Q: What does MACE-MPA-0 (machine-learned potential) give for zinc-blende InSb?
A: The isotropic aggregate V_P is 3.397 km/s, the transverse elastic wave velocity in the polycrystal is 1.763 km/s and the Debye temperature from elastic constants is 177.7 K.
As measured, it has a longitudinal speed of sound of 3.7 km/s, a transverse speed of sound of 1.91 km/s (293 K) and a Debye temperature of 200 K (calorimetric, limit at 0 K).

Q: What does DFT-r2SCAN give for trigonal ScInTeO₆ in P3̄1c?
A: The incompressibility is 162 GPa.